| formula | space group | functional | remark | result |
|---|---|---|---|---|
| Bi2F8Fe | C2/m | BEEF-vdW | other calculations of this phase find no net moment | total magnetic moment 4.00 μB per formula unit |
| Co6Fe5In | Immm | r2SCAN | another spin order may be lower | net moment 24.96 μB/formula unit |
| Rh7Bi4S4 | C2/m | r²SCAN+rVV10 | - | net magnetic moment 0.00 μB per formula unit |
| Fr2SiO3 | C2/m | PBEsol | - | net magnetic moment per f.u. 0.00 Bohr magnetons |
| Cu2Zn2S3 | Cm | r2SCAN | - | total spin moment 0.00 μB per formula unit |
| CCo2FeGa | P4/mmm | PBEsol+SOC | another spin order may be lower | total spin moment 1.06 μB per formula unit |
| GeW2 | P4/mmm | r2SCAN | - | total magnetic moment per formula unit 0.00 μB |
| Fe4Ge2IrNi | P-4m2 | rVV10 | another spin order may be lower | magnetic moment 9.17 μB/formula unit |
| Ni4TiSnO8 | F-43m | LDA | not the ground state | magnetic moment 7.96 μB per formula unit |
| AgCaF6 | P-1 | r2SCAN | - | magnetic moment 0.00 μB per formula unit |
| Sc3Sn4B | P1 | r2SCAN | - | total spin moment 0.00 μB/formula unit |
| CaN2Zn2 | I4/mmm | r2SCAN | - | total magnetic moment 0.00 μB per formula unit |
| CoSb2O6 (cobalt antimonate) | P-31m | r2SCAN | other calculations of this phase find no net moment | magnetic moment 3.00 μB per formula unit |
| Ca2GaNPb | P21/m | r²SCANh | - | magnetic moment 0.00 μB/formula unit |
| MnRh4Zn2Sn | P4/mmm | r2SCAN | - | magnetic moment 0.00 μB/formula unit |
| Bi2BrO4Y | P4/mmm | r2SCAN | - | magnetic moment 0.00 μB/formula unit |
| BeCu2SnTe4 | I-4 | r2SCAN | - | total spin moment 0.00 μB per formula unit |
| pyrite iridium ditelluride | - | r²SCAN+rVV10 | - | magnetic moment per formula unit 0.00 μB |
| AmCuO2 | R-3m | r2SCAN | - | magnetic moment per formula unit 0.00 μB |
| GaN3Zn3 | P21/m | r2SCAN | - | magnetic moment 0.00 μB per formula unit |
| Cs2Cu3InTe4 | C2/c | r²SCAN+rVV10 | - | magnetic moment 0.00 μB per formula unit |
| Ac2CaTe7 | Pmmn | r²SCAN+rVV10 | - | total magnetic moment per formula unit 0.00 μB |
| CuV2O6 (copper metavanadate) | Pbcn | r²SCAN+U+rVV10 | the magnetic order is undecided | total spin moment 0.00 μB/formula unit |
| F8Np2Tl | C2/m | r²SCAN+U | - | magnetic moment 0.00 μB/formula unit |
| NiMn12Cl20F6 | P-3 | r²SCAN+U+rVV10 | - | magnetic moment per formula unit 58.00 μB |
| K2NiF4-type NiO4Pr2 | - | r²SCAN+U | 4f moments left out | magnetic moment per formula unit 0.00 μB |
| PuPt | Pm-3m | PBEsol | another spin order may be lower | total magnetic moment 5.40 μB/formula unit |
| CdGe8Se2 | P-3m1 | r²SCAN+rVV10 | - | total magnetic moment 0.00 μB/formula unit |
| BiO6Ru2 | P-31m | r2SCAN | - | total magnetic moment per formula unit 0.00 μB |
| calcite-type InBO3 | R-3c | r²SCAN+rVV10 | - | total spin moment per formula unit 0.00 μB |
| Al4MnPd5 | P4/mmm | PBEsol+SOC | not the ground state | magnetic moment 4.30 μB/formula unit |
| PdSSe | Pca21 | r²SCAN+rVV10 | - | magnetic moment per formula unit 0.00 μB |